crystal	symmetry	functional	remark	result
LaY2Pt	Pnma	DFT-r2SCAN	-	total spin moment 0.8 μB/formula unit
AlGe$_{3}$O$_{8}$	No. 71	DFT-r2SCAN	-	total magnetic moment per formula unit 0.00 μB
B3PS3	C2221	DFT-r2SCAN	-	total magnetization 0.00 μB per formula unit
rhodonite (CaMn$_{4}$Si$_{5}$O$_{15}$)	-	r2SCAN+U	-	magnetic moment 0.00 μB per formula unit
ScTi5W2Zn4	I4/mmm	DFT (LDA)	-	total spin moment per formula unit 0.40 μB
CaMg4Te5	C2/m	r2SCAN+rVV10	-	net moment per formula unit 0.00 μB
Sr$_{8}$Fe$_{3}$N$_{8}$	No. 12	DFT-r2SCAN	the magnetic order is undecided	magnetic moment 2.00 μB per formula unit
Nb$_{3}$Te$_{2}$	No. 139	vdW-DF3-opt2	-	magnetic moment per formula unit 0.00 μB
LaFe$_{2}$Al$_{9}$	No. 191	DFT-r2SCAN	-	magnetic moment 0.00 μB/formula unit
BeMn$_{3}$Te$_{4}$	No. 115	DFT-r2SCAN	-	total spin moment per formula unit 0.00 μB
MgCuGa	No. 62	DFT-r2SCAN	-	magnetic moment per formula unit 0.00 μB
Lu$_{2}$Mn$_{3}$Co$_{4}$C$_{3}$	No. 191	DFT-PBE	another spin order may be lower	magnetic moment 6.70 μB/formula unit
kagome Fe$_{3}$Sn$_{2}$	-	RPBE	-	total spin moment 6.33 μB/formula unit
zirconium trichloride (ZrCl$_{3}$)	No. 151	r2SCAN+rVV10	-	total magnetic moment 0.00 μB/formula unit
Na$_{2}$CoH$_{5}$	No. 123	DFT-r2SCAN	-	magnetic moment 0.00 μB/formula unit
ilmenite NiTiO3	R-3	r2SCAN+U	-	total spin moment per formula unit 0.00 μB
Li2AlF5	C2/m	DFT-r2SCAN	-	total magnetic moment 0.00 μB/formula unit
NaH6AsO6	R3	r2SCAN+rVV10	-	net moment 0.00 μB/formula unit
LuHfTaO$_{6}$	No. 44	DFT-r2SCAN	-	total magnetization per formula unit 0.00 μ_B
SrCrP$_{2}$O$_{7}$	No. 14	r2SCAN+U	the magnetic order is undecided	magnetic moment per formula unit 0.00 μB
Na2MgB4	R-3m	DFT-r2SCAN	-	net magnetic moment 0.00 μB/formula unit
KBiTe$_{2}$	No. 166	DFT-HSE06	-	net moment 0.00 μB/formula unit
ZrAuIn	No. 216	DFT-r2SCAN	-	total magnetic moment 0.00 μB per formula unit
Sc$_{3}$Zn$_{2}$Al$_{6}$Ge	No. 47	DFT-PBEsol	-	total magnetization per formula unit 0.00 μ_B
LuNpO4	P4/mmm	r2SCAN+U	-	net magnetic moment 2.00 μB/formula unit
NbVMoFe	F-43m	DFT-r2SCAN	-	net magnetic moment 0.77 μB/formula unit
Th$_{3}$ScPb$_{3}$Bi	No. 221	DFT-r2SCAN	-	magnetic moment 0.00 μB per formula unit
Cu2MnInSe4	I-42m	DFT-r2SCAN	-	magnetic moment 4.0 μB per formula unit
Fe$_{2}$Ta$_{2}$Te$_{5}$Se	No. 6	rVV10	another spin order may be lower	magnetic moment 3.93 μB per formula unit
Cs$_{2}$NiO$_{3}$	No. 63	DFT-r2SCAN	-	magnetic moment per formula unit 0.00 μB
Ta2TeS3	Imm2	r2SCAN+rVV10	-	total spin moment 0.00 μB/formula unit
Ca$_{2}$YAu$_{2}$O$_{4}$Cl	No. 164	DFT-r2SCAN	-	net moment 0.00 μB/formula unit